Calculations on Zn19Hf20N40 (zinc hafnium nitride) (Cm, monoclinic) with DFT-r2SCAN yield a unit-cell volume (Z = 2) of 1928 Å³.